Calculated properties

r2SCAN+rVV10 with HSE06 band edges predicts that F-43m GaSb (110) on F-43m ZrCoBi (110) has a valence offset (film less substrate) of 0.23 eV and a conduction offset (film less substrate) of -0.45 eV. DFT-PBEsol predicts that Cd4SnSe5 (space group I4/mmm) (+2% uniaxial strain along [110]) (remark: without LO-TO splitting) has a top optical phonon of 167 cm⁻¹. r2SCAN+rVV10 predicts that BaAu2Sb2 (space group P4/nmm) has a permittivity at 633 nm (ε1) of 3.0 and a permittivity at 633 nm (ε2) of 16. DFT-r2SCAN gives VW2Mn5B2 (space group P4/mbm) a mean Bader charge (V) of 0.82 e, a mean Bader charge (W) of 0.52 e, a mean Bader charge (Mn) of -0.01 e and a mean Bader charge (B) of -0.90 e. r2SCAN+U gives CdMn2O4 (space group I41/amd) (at 300 K) a lattice thermal conductivity (a) of 10 W/(m K), a lattice thermal conductivity (b) of 10 W/(m K) and a lattice thermal conductivity (c) of 5.3 W/(m K). DFT-PBEsol predicts that monoclinic CaSi2O5 has a mean electron mass of 0.44 electron masses. DFT-r2SCAN gives ordered ZnGa0.25Al1.75 (space group P3m1) a volume of 16 Å³ per atom. r2SCAN+rVV10 predicts that BaSr2Ge3S9 (space group P-1) has a volume of 26 Å³ per atom. DFT-r2SCAN predicts that CaPt2As2 (space group P4/nmm) has a mean Bader charge (Ca) of 1.47 e, a mean Bader charge (Pt) of -0.73 e and a mean Bader charge (As) of -0.01 e. DFT-r2SCAN predicts that cubic K2SiH6 (space group Fm-3m) has a shear modulus of 13 GPa and a Young's modulus of 32 GPa. DFT-r2SCAN predicts that Y2FeNi9 (space group Cmmm) has a plasma frequency of 3.93 eV, a rms Fermi velocity of 3.41 ×10⁵ m/s, a resistivity times mean free path of 13.0 ×10⁻¹⁶ Ω m², a lowest plasma frequency of 3.85 eV, a highest plasma frequency of 3.99 eV and a resistivity times mean free path along best axis of 12.9 ×10⁻¹⁶ Ω m². DFT-HSE06 predicts that EuAl2S4 (space group Cccm) has a calculated band gap with spin-orbit coupling of 2.91 eV. DFT-r2SCAN gives Nb2Ru3Ge2 (space group R3m) (at 300 K) a lattice thermal conductivity of 13 W/(m K), an isotopically pure lattice thermal conductivity of 14 W/(m K), a lattice thermal conductivity in 100 nm grains of 8.9 W/(m K), a lattice thermal diffusivity of 5.4 mm²/s, an isochoric heat capacity of 2.43 MJ/(m³ K) and a heat capacity weighted anharmonic linewidth percent of frequency of 0.45. r2SCAN+rVV10 predicts that C7H5NOS (space group P-1) has an energy of formation of -0.1 eV per atom. r2SCAN+U predicts that CaCoF4 (space group I4/mcm) has a net moment of 0.0 μB per atom. DFT-r2SCAN gives MgPd2Pt4 (space group C2/m) a permittivity at 633 nm (ε1) of -17 and a permittivity at 633 nm (ε2) of 24. DFT-HSE06 predicts that P-4m2 InGaSb2(100) [zincblende (110)] on I-42d ZnSnSb2(110) (remark: not checked against measurements) has a valence offset (film less substrate) of 0.00 eV and a conduction offset (film less substrate) of -0.24 eV. DFT-r2SCAN gives NbV5Hg2 (space group P-4m2) a volume of 16 Å³ per atom. DFT-r2SCAN gives RbScF4 (space group Cmcm) a quadrupole coupling size (Sc) of 13.1 MHz and a highest NQR line (Sc) of 2.71 MHz. DFT-r2SCAN predicts that ordered Mg0.25Zn0.75F2 (space group Cm) has an energy above hull of 68 meV/atom, a cohesive energy of 3.93 eV/atom and a density of 3.89 g/cm³. DFT-r2SCAN gives perovskite SrBiO3 a Frohlich binding (hole) of 108 meV and a Frohlich binding (electron) of 58 meV. r2SCAN0 predicts that ordered Hf0.25Ti0.25Zr0.5S0.5Se1.5 (space group Pm) (1/1 superlattice) has a calculated band gap of 1.8 eV. AMSET without the carriers' screening of phonons (r2SCAN's bands fitted to HSE06's, with spin-orbit coupling) predicts that ordered Cd0.5Zn0.5AsP (space group C2221) (temperature: 600, bands: hse06, carriers: electrons, doping: 19) has a rate at which polar phonons scatter electrons in the pure crystal at 600 K of 64.2 per ps and a Seebeck coefficient with 10¹⁹ electrons per cm³ at 600 K by AMSET of -311 μV/K. DFT-r2SCAN gives Cs2PuF6 (space group P-3m1) a magnetisation of 0.25 T. DFT-r2SCAN predicts that LuGa(BO3)2 (space group R-3) has a nearest neighbours (B–O) of 1.38 Å, a nearest neighbours (Ga–O) of 1.99 Å and a nearest neighbours (Lu–O) of 2.24 Å. r2SCAN+U+rVV10 predicts that Rb3Mn2Br4Cl3 (space group Immm) has a mean electron mass of 0.72 electron masses. DFT-HSE06 predicts that the vacancy–Y complex (VO–YHf) in zircon-type HfSiO4 has a transition level above valence band (+1/-1) of 3.66 eV, a transition level below conduction band (+1/-1) of 3.58 eV, a transition level above valence band (-1/-2) of 6.92 eV, a transition level below conduction band (-1/-2) of 0.32 eV, a transition level above valence band (-2/-3) of 7.09 eV and a transition level below conduction band (-2/-3) of 0.15 eV. DFT-r2SCAN predicts that K2CdSn (space group Cmcm) has a bulk modulus of 15 GPa. r2SCAN+rVV10 predicts that Rb3NbPoSe3 (space group R3m) has a calculated least direct gap of 1.96 eV and a calculated band gap with spin-orbit coupling of 1.56 eV. DFT-r2SCAN gives Sc6Ru5Au (space group Immm) a reflectance (450 nm) of 38 %, a reflectance (550 nm) of 46 %, a reflectance (633 nm) of 48 % and a reflectance (650 nm) of 48 %. r2SCAN+rVV10 predicts that K3Tl4InI8 (space group R-3m) has a band centre from the valence band top (filled shells, In 5s) of -3.02 eV, an electrons per atom (filled shells, In 5p) of 1.0, an electrons per atom (filled shells, I 5p) of 5.4 and a band centre from the valence band top (filled shells, I 5p) of -2.19 eV. DFT-r2SCAN predicts that the random-alloy phase of Nb1−xVx (x = 0.75) (space group Im-3m) has an energy of formation of 0.0 eV per atom.